monoclinic Ca3 Mn2 N4 (space group C2/m); DFT (r2SCAN); ΔE_hull: 44 meV atom⁻¹; cohesion energy: 4.46 eV/atom; electronic density of states at the Fermi level N(EF): 0.31 per eV per atom; γ_band: 6.57 mJ/(mol K²); D_calc: 3.73 g/cm^3
orthorhombic Nb2 Ta1 Te8 W1 (space group Imm2); r²SCAN+rVV10; ΔE_hull: 30 meV atom⁻¹; cohesion energy: 4.57 eV/atom; electronic density of states at the Fermi level N(EF): 0.21 per eV per atom; γ_band: 6.0 mJ/(mol K²); D_calc: 8.04 g/cm^3; formation energy with SOC: -0.374 eV/atom
orthorhombic Ir1 Pt1 Rh14 (space group Amm2); DFT (r2SCAN); ΔE_hull: 33 meV atom⁻¹; cohesion energy: 5.54 eV/atom; electronic density of states at the Fermi level N(EF): 1.37 per eV per atom; γ_band: 51.7 mJ/(mol K²); D_calc: 13.68 g/cm^3; formation energy with SOC: 0.016 eV/atom
tetragonal Ga3 Ir4 Sn1 Sr2 (space group P-4m2); DFT (r2SCAN); ΔE_hull: 53 meV atom⁻¹; cohesion energy: 4.97 eV/atom; electronic density of states at the Fermi level N(EF): 0.40 per eV per atom; γ_band: 9.4 mJ/(mol K²); D_calc: 10.66 g/cm^3; formation energy with SOC: -0.561 eV/atom
SrCa2Zn9 (space group R-3m); DFT (r2SCAN); ΔE_hull: 21 meV atom⁻¹; cohesion energy: 1.87 eV/atom; electronic density of states at the Fermi level N(EF): 0.38 per eV per atom; γ_band: 10.8 mJ/(mol K²); D_calc: 5.54 g/cm^3
monoclinic Ge2 Mn1 (space group C2/m); DFT (r2SCAN); ΔE_hull: 203 meV atom⁻¹; cohesion energy: 3.56 eV/atom; electronic density of states at the Fermi level N(EF): 0.51 per eV per atom; γ_band: 3.63 mJ/(mol K²); D_calc: 6.82 g/cm^3
monoclinic Ca1 Mg2 Sr8 (space group C2/m); DFT (r2SCAN); ΔE_hull: 57 meV atom⁻¹; cohesion energy: 1.78 eV/atom; electronic density of states at the Fermi level N(EF): 0.96 per eV per atom; γ_band: 24.8 mJ/(mol K²); D_calc: 2.48 g/cm^3
monoclinic Ir1 Ni2 Se6 (space group C2/m); r²SCAN+rVV10; ΔE_hull: 21 meV atom⁻¹; cohesion energy: 4.08 eV/atom; electronic density of states at the Fermi level N(EF): 0.25 per eV per atom; γ_band: 5.22 mJ/(mol K²); D_calc: 7.72 g/cm^3; formation energy with SOC: -0.347 eV/atom
hexagonal Ba2 Sn3 Zn6 (space group P-62m); DFT (r2SCAN); ΔE_hull: 82 meV atom⁻¹; cohesion energy: 2.40 eV/atom; electronic density of states at the Fermi level N(EF): 0.24 per eV per atom; γ_band: 6.2 mJ/(mol K²); D_calc: 6.28 g/cm^3; formation energy with SOC: -0.338 eV/atom
orthorhombic La1 Rh2 Si1 (space group Cmcm); DFT (r2SCAN); ΔE_hull: 0.0 meV atom⁻¹; cohesion energy: 5.94 eV/atom; electronic density of states at the Fermi level N(EF): 0.40 per eV per atom; γ_band: 3.80 mJ/(mol K²); D_calc: 8.22 g/cm^3
CuNb2Te4 (space group P3m1); r²SCAN+rVV10; ΔE_hull: 49 meV atom⁻¹; cohesion energy: 4.38 eV/atom; electronic density of states at the Fermi level N(EF): 0.48 per eV per atom; γ_band: 7.91 mJ/(mol K²); D_calc: 7.23 g/cm^3; formation energy with SOC: -0.413 eV/atom
In3SnTe4 (space group I4/mmm); r²SCAN+rVV10; ΔE_hull: 46 meV atom⁻¹; cohesion energy: 3.03 eV/atom; electronic density of states at the Fermi level N(EF): 0.39 per eV per atom; γ_band: 7.44 mJ/(mol K²); D_calc: 6.70 g/cm^3; formation energy with SOC: -0.346 eV/atom
Hg3TeS2 (space group Cc); r²SCAN+rVV10; ΔE_hull: 43 meV atom⁻¹; cohesion energy: 1.99 eV/atom; electronic density of states at the Fermi level N(EF): 0.005 per eV per atom; γ_band: 0.066 mJ/(mol K²); D_calc: 7.75 g/cm^3; formation energy with SOC: -0.185 eV/atom
tetragonal Au1 Pt1 Rh1 Ti1 (space group I-4m2); DFT (r2SCAN); ΔE_hull: 58 meV atom⁻¹; cohesion energy: 5.45 eV/atom; electronic density of states at the Fermi level N(EF): 0.49 per eV per atom; γ_band: 4.60 mJ/(mol K²); D_calc: 14.77 g/cm^3; formation energy with SOC: -0.652 eV/atom
hexagonal Ga1 Ge1 Ti6 (space group P-6m2); DFT (r2SCAN); ΔE_hull: 28 meV atom⁻¹; cohesion energy: 4.75 eV/atom; electronic density of states at the Fermi level N(EF): 0.56 per eV per atom; γ_band: 10.56 mJ/(mol K²); D_calc: 5.56 g/cm^3
orthorhombic B4 Ho1 Mn1 (space group Pbam); DFT (r2SCAN); ΔE_hull: 0.0 meV atom⁻¹; electronic density of states at the Fermi level N(EF): 0.29 per eV per atom; γ_band: 4.14 mJ/(mol K²); D_calc: 7.62 g/cm^3; total magnetization excluding 4f moments: 0.00 μB per formula unit